We ran DFT-r2SCAN on BaGa(BO3)F2 (P63/m) and found that its calculated direct band gap is 6.40 eV. When SrCa3Sn4O12 (Pm) is calculated with DFT-HSE06, the calculated direct band gap is 4.10 eV. We ran DFT-HSE06 on Bi3AsS6 (Cmc2_1) and found that its calculated direct band gap is 2.08 eV, its calculated band gap in the presence of spin-orbit coupling is 1.39 eV and its calculated spin-orbit-corrected direct band-gap energy is 1.44 eV. We ran HSE06+D3 on NbSCl (Pnnm) and found that its calculated direct band gap is 1.63 eV, its calculated band gap in the presence of spin-orbit coupling is 1.17 eV, its theoretical density is 4.86 g cm⁻³ and its E_hull (compound itself excluded from the hull) is 71 meV/atom. We ran DFT-HSE06 on LaH2At (Pmmn) and found that its calculated direct band gap is 3.06 eV, its calculated band gap in the presence of spin-orbit coupling is 2.01 eV and its calculated spin-orbit-corrected direct band-gap energy is 2.49 eV. We ran DFT-HSE06 on Na3GaF6 (R-3) and found that its calculated direct band gap is 8.60 eV and its calculated band gap in the presence of spin-orbit coupling is 8.54 eV. We ran DFT-HSE06 on CoCr3(PO4)4 (Pm) and found that its calculated direct band gap is 2.25 eV. When FrZnH3 (P2_1/c) is calculated with DFT-r2SCAN, the calculated direct band gap is 4.04 eV, the calculated band gap in the presence of spin-orbit coupling is 4.04 eV and the calculated spin-orbit-corrected direct band-gap energy is 4.04 eV. We ran DFT-r2SCAN on Ni3V2S8 (Pbam) and found that its calculated direct band gap is 0.51 eV. When SmScSe3 (Cmcm) is calculated with DFT-HSE06 (remark: 4f levels left out), the calculated direct band gap is 1.40 eV and the calculated band gap in the presence of spin-orbit coupling is 0.78 eV. We ran r2SCAN+rVV10 on GeSb4Te6S (P-3m1) and found that its calculated direct band gap is 0.35 eV and its calculated band gap in the presence of spin-orbit coupling is 0.00 eV. When C18H16BrN (P-1) is calculated with r2SCAN+rVV10, the calculated direct band gap is 3.17 eV.